Calculated properties

PET-MAD-S 1.6 (machine-learned potential) predicts that NaBeAs [P-6m2, no. 187] has a unit cell volume (Z = 1) of 57.04 Å³. r²SCAN gives UCu4Ag [F-43m, no. 216] a volume of the conventional unit cell (24 atoms) of 364.6 Å³. SCAN gives β-AgI [P63mc] a volume of the conventional unit cell of 141.4 Å³ and a number of formula units Z of 2. rev-vdW-DF2 gives GeBi2Te4 [R3m, no. 160] a unit cell volume (hexagonal axes, Z = 3) of 684.0 Å³. PBEsol gives Zr4W3Re5 [R-3m] a unit cell volume (hexagonal axes) of 629.3 Å³ and a number of formula units Z of 3. r²SCAN gives ordered YSc0.5Ga0.5N2 [Pmmm, no. 47] a unit cell volume (8 atoms) of 102.8 Å³ and a volume per atom of 12.85 Å³. PET-OMat-S (machine-learned potential) predicts that NbC [P-6m2, no. 187] has a volume of the conventional unit cell (2 atoms) of 23.51 Å³ and a volume per atom of 11.75 Å³. PBE gives ReMnB4 [P-6m2, no. 187] a conventional cell volume (6 atoms) of 50.94 Å³ and a volume per atom of 8.490 Å³. r²SCAN predicts that LaAl2B2 [P-3m1] has a unit cell volume (5 atoms) of 82.60 Å³. r²SCAN+rVV10 gives ZrMo3Se2Te6 [P3m1, no. 156] a cell volume (12 atoms) of 308.0 Å³. PBEsol predicts that ordered Cs0.5Li0.5HO [Pm, no. 6] has a volume of the conventional unit cell of 90.84 Å³, a number of atoms in the cell of 6 and a volume per atom of 15.14 Å³. PBE predicts that ordered Si0.5Sn0.5 [P3m1, no. 156] has a unit cell volume of 167.7 Å³ and a number of atoms in the cell of 6. PBEsol predicts that CsHgSiTe3 [C2/m, no. 12] has a cell volume V of 868.8 Å³ and a number of formula units Z of 4. PBEsol gives Zr3NiPt2In2Te [Imm2] a unit cell volume (Z = 2) of 369.0 Å³. r²SCAN+rVV10 predicts that Ag2CdIn2Sn [R3m] has a cell volume (hexagonal axes) of 423.5 Å³, a number of atoms in the cell of 18 and a volume per atom of 23.53 Å³. MACE-MPA-0 (machine-learned potential) gives SnSi2O6 [C2] a cell volume (Z = 2) of 268.1 Å³.